With r2SCAN+U, scaled to measurement, we obtain for ZnSO4 in F-43m an Eem(Mn²⁺) from r²SCAN+U of 2.70 eV.